HfFe4Cu [F-43m] by r2SCAN + spin-orbit coupling => orbital moments (spins along a, Hf) -0.036 μB, orbital moments (spins along a, Fe) 0.041 μB, orbital moments (spins along a, Cu) 0.013 μB
rhombohedral ordered InP<sub>0.4</sub>As<sub>0.6</sub> [#160] by PET-MAD-S 1.6 (machine-learned potential) => volume 27.3 Å³/atom
CeZnSbO [P4/nmm], at 300 K by r2SCAN => lattice thermal conductivity (a) 3.1 W/(m K), lattice thermal conductivity (b) 3.1 W/(m K), lattice thermal conductivity (c) 1.0 W/(m K)
Ba2NpRuO6 [Fm-3m] by r2SCAN+U => interband ε2 (0.5 eV) 27, interband ε2 (0.75 eV) 3.2, interband ε2 (1 eV) 3.3, interband ε2 (1.25 eV) 5.3, interband ε2 (1.5 eV) 5.6, interband ε2 (2 eV) 0.33
hexagonal TiV<sub>2</sub> [#194] by r2SCAN => magnetisation 0.24 T, spin polarisation at Fermi level -41 %
Se<sub>4</sub>Y<sub>2</sub>Zn spinel, Vac<sub>Zn</sub>, under the most favorable growth conditions for the defect by r2SCAN+rVV10 with HSE06 band edges => formation energy with Fermi level at valence band top (charge +2) 1.88 eV, formation energy with Fermi level at valence band top (charge -2) 2.69 eV
monoclinic C<sub>10</sub>H<sub>8</sub>I<sub>4</sub>N<sub>2</sub>Pd [#14] by r2SCAN+rVV10 => mean Bader charge (N) -1.29 e, mean Bader charge (H) 0.11 e, mean Bader charge (Pd) 0.48 e, mean Bader charge (C) 0.16 e, mean Bader charge (I) -0.10 e
tetragonal PTe<sub>3</sub>Y<sub>4</sub> [#139] by r2SCAN+rVV10 => reflectance (450 nm) 21 %, reflectance (550 nm) 14 %, reflectance (633 nm) 18 %, reflectance (650 nm) 21 %
triclinic Cs<sub>3</sub>F<sub>6</sub>Nb [#2] by r2SCAN => electrons per atom (filled shells, Cs 5p) 5.9, band centre from the valence band top (filled shells, Cs 5p) -10.23 eV, electrons per atom (filled shells, Nb 4d) 3.0, band centre from the valence band top (filled shells, Nb 4d) -3.25 eV, electrons per atom (filled shells, F 2p) 5.7, band centre from the valence band top (filled shells, F 2p) -6.51 eV
monoclinic InO<sub>6</sub>Sr<sub>2</sub>Ta [#12], free carriers (electrons) by HSE06 + spin-orbit coupling => highest power factor over relaxation time (with a coefficient of at least 100 microvolt per K, 300 K) 3.1 ×10¹⁰ W/(m K² s), highest power factor over relaxation time (with a coefficient of at least 100 microvolt per K, 600 K) 10 ×10¹⁰ W/(m K² s)
tetragonal CrCu<sub>2</sub>S<sub>4</sub> [#111], (001) plane strained biaxially by +2%, remaining dimensions unchanged by HSE06 => calculated band gap 1.13 eV
rhombohedral BaSb<sub>2</sub>Sn<sub>2</sub> [#166] by r2SCAN+rVV10 => states at the Fermi level 0.008 per eV per atom